Computed values

When UOs2Be2 (I4/mmm) is calculated with DFT-r2SCAN, the average volume per atom is 15 Å³/atom.